Computed values

Crystal, Symmetry, Functional, Cell volume [Å³], Number of atoms in the cell, Volume per atom [Å³]
Ru₂CoBa₃O₉, Cmcm, r²SCAN+U, 818.4, 60, 13.64